[r2SCAN] tetragonal V4SbSe8 (space group No. 119): E_hull = 39 meV/atom, cohesive energy = 3.99 eV/atom, total DOS at the Fermi energy = 0.27 per eV per atom, unrenormalized Sommerfeld coefficient γ0 = 8.3 mJ/(mol K²), mass per unit volume = 5.33 g/cc, SOC-corrected formation energy = -0.801 eV/atom
[r2SCAN] tetragonal InTi2Hf (space group No. 123): E_hull = 14 meV/atom, cohesive energy = 4.71 eV/atom, total DOS at the Fermi energy = 0.77 per eV per atom, unrenormalized Sommerfeld coefficient γ0 = 7.24 mJ/(mol K²), mass per unit volume = 8.32 g/cc, SOC-corrected formation energy = -0.181 eV/atom
[r2SCAN] rhombohedral V2Te3 (space group No. 167): E_hull = 27 meV/atom, cohesive energy = 3.78 eV/atom, total DOS at the Fermi energy = 0.74 per eV per atom, unrenormalized Sommerfeld coefficient γ0 = 8.80 mJ/(mol K²), mass per unit volume = 6.39 g/cc, SOC-corrected formation energy = -0.549 eV/atom
[r2SCAN] rhombohedral Zn4Au3 (space group No. 166): E_hull = 8 meV/atom, cohesive energy = 2.52 eV/atom, total DOS at the Fermi energy = 0.26 per eV per atom, unrenormalized Sommerfeld coefficient γ0 = 4.34 mJ/(mol K²), mass per unit volume = 12.12 g/cc, SOC-corrected formation energy = -0.221 eV/atom
[r2SCAN] rhombohedral Ru4BiYb3O14 (space group No. 166): E_hull = 3 meV/atom, cohesive energy = 5.34 eV/atom, total DOS at the Fermi energy = 0.81 per eV per atom, unrenormalized Sommerfeld coefficient γ0 = 41.8 mJ/(mol K²), mass per unit volume = 8.60 g/cc, SOC-corrected formation energy = -1.999 eV/atom
[r2SCAN] cubic Pa4K3O12 (space group No. 229): E_hull = 85 meV/atom, cohesive energy = 6.57 eV/atom, total DOS at the Fermi energy = 0.43 per eV per atom, unrenormalized Sommerfeld coefficient γ0 = 19.0 mJ/(mol K²), mass per unit volume = 6.33 g/cc, SOC-corrected formation energy = -3.341 eV/atom
[r2SCAN] tetragonal SnCa2SrO (space group No. 123): E_hull = 29 meV/atom, cohesive energy = 4.16 eV/atom, total DOS at the Fermi energy = 0.005 per eV per atom, unrenormalized Sommerfeld coefficient γ0 = 0.060 mJ/(mol K²), mass per unit volume = 4.18 g/cc, SOC-corrected formation energy = -1.745 eV/atom
[r²SCAN+rVV10] tetragonal La2SiTe (space group No. 123): E_hull = 93 meV/atom, cohesive energy = 5.24 eV/atom, total DOS at the Fermi energy = 0.28 per eV per atom, unrenormalized Sommerfeld coefficient γ0 = 2.64 mJ/(mol K²), mass per unit volume = 5.62 g/cc, SOC-corrected formation energy = -1.293 eV/atom
[r2SCAN] tetragonal Al2ZrHf2 (space group No. 127): E_hull = 67 meV/atom, cohesive energy = 5.50 eV/atom, total DOS at the Fermi energy = 0.92 per eV per atom, unrenormalized Sommerfeld coefficient γ0 = 10.85 mJ/(mol K²), mass per unit volume = 8.38 g/cc, SOC-corrected formation energy = -0.382 eV/atom
[r2SCAN] rhombohedral Rh3Er2Ge (space group No. 166): E_hull = 0.0 meV/atom, total DOS at the Fermi energy = 0.52 per eV per atom, unrenormalized Sommerfeld coefficient γ0 = 7.38 mJ/(mol K²), mass per unit volume = 11.48 g/cc
[r²SCAN+rVV10] monoclinic Ba2AsSe5 (space group No. 8): E_hull = 120 meV/atom, cohesive energy = 3.82 eV/atom, total DOS at the Fermi energy = 0.21 per eV per atom, unrenormalized Sommerfeld coefficient γ0 = 4.00 mJ/(mol K²), mass per unit volume = 5.15 g/cc
[r2SCAN] cubic Ni3TaSe4 (space group No. 215): E_hull = 61 meV/atom, cohesive energy = 4.50 eV/atom, total DOS at the Fermi energy = 0.32 per eV per atom, unrenormalized Sommerfeld coefficient γ0 = 6.00 mJ/(mol K²), mass per unit volume = 6.65 g/cc, SOC-corrected formation energy = -0.498 eV/atom
[r²SCAN+rVV10] tetragonal InRhBa2N (space group No. 123): E_hull = 106 meV/atom, cohesive energy = 4.06 eV/atom, total DOS at the Fermi energy = 0.59 per eV per atom, unrenormalized Sommerfeld coefficient γ0 = 7.00 mJ/(mol K²), mass per unit volume = 6.37 g/cc
[r2SCAN] hexagonal AgCuIrMg3Y3 (space group No. 174): E_hull = 0.0 meV/atom, cohesive energy = 3.92 eV/atom, total DOS at the Fermi energy = 0.90 per eV per atom, unrenormalized Sommerfeld coefficient γ0 = 18.99 mJ/(mol K²), mass per unit volume = 5.93 g/cc, SOC-corrected formation energy = -0.426 eV/atom
[r2SCAN] monoclinic InAu3Ge (space group No. 11): E_hull = 97 meV/atom, cohesive energy = 3.33 eV/atom, total DOS at the Fermi energy = 0.35 per eV per atom, unrenormalized Sommerfeld coefficient γ0 = 4.15 mJ/(mol K²), mass per unit volume = 12.71 g/cc, SOC-corrected formation energy = -0.023 eV/atom
[r2SCAN] monoclinic InMg6Ba2 (space group No. 12): E_hull = 68 meV/atom, cohesive energy = 1.99 eV/atom, total DOS at the Fermi energy = 0.53 per eV per atom, unrenormalized Sommerfeld coefficient γ0 = 11.16 mJ/(mol K²), mass per unit volume = 3.25 g/cc
[r2SCAN] tetragonal ZnPd7Sr2P3 (space group No. 119): E_hull = 15 meV/atom, cohesive energy = 4.19 eV/atom, total DOS at the Fermi energy = 0.39 per eV per atom, unrenormalized Sommerfeld coefficient γ0 = 11.8 mJ/(mol K²), mass per unit volume = 7.88 g/cc
[r2SCAN] tetragonal Hg2TcZr3 (space group No. 123): E_hull = 0.0 meV/atom, cohesive energy = 4.38 eV/atom, total DOS at the Fermi energy = 0.68 per eV per atom, unrenormalized Sommerfeld coefficient γ0 = 9.66 mJ/(mol K²), mass per unit volume = 10.54 g/cc, SOC-corrected formation energy = -0.382 eV/atom
[r2SCAN] Sr3Mg4In4 (space group Immm): E_hull = 13 meV/atom, cohesive energy = 2.38 eV/atom, total DOS at the Fermi energy = 0.57 per eV per atom, unrenormalized Sommerfeld coefficient γ0 = 14.6 mJ/(mol K²), mass per unit volume = 4.22 g/cc
[r²SCAN+U] monoclinic Ce2Rb5Br12 (space group No. 12): E_hull = 87 meV/atom, total DOS at the Fermi energy = 0.48 per eV per atom, unrenormalized Sommerfeld coefficient γ0 = 21.5 mJ/(mol K²), mass per unit volume = 3.77 g/cc
[r2SCAN] tetragonal Pd5TiMg4 (space group No. 123): E_hull = 4 meV/atom, cohesive energy = 3.88 eV/atom, total DOS at the Fermi energy = 0.41 per eV per atom, unrenormalized Sommerfeld coefficient γ0 = 9.6 mJ/(mol K²), mass per unit volume = 7.17 g/cc
[r2SCAN] cubic ZnCu3 (space group No. 221): E_hull = 0.0 meV/atom, cohesive energy = 3.36 eV/atom, total DOS at the Fermi energy = 0.28 per eV per atom, unrenormalized Sommerfeld coefficient γ0 = 2.64 mJ/(mol K²), mass per unit volume = 8.93 g/cc
[r2SCAN] tetragonal AgPdV3 (space group No. 107): E_hull = 72 meV/atom, cohesive energy = 4.26 eV/atom, total DOS at the Fermi energy = 0.79 per eV per atom, unrenormalized Sommerfeld coefficient γ0 = 9.30 mJ/(mol K²), mass per unit volume = 8.32 g/cc
[r2SCAN] monoclinic PdNiTi (space group No. 12): E_hull = 25 meV/atom, cohesive energy = 5.00 eV/atom, total DOS at the Fermi energy = 0.54 per eV per atom, unrenormalized Sommerfeld coefficient γ0 = 3.84 mJ/(mol K²), mass per unit volume = 8.62 g/cc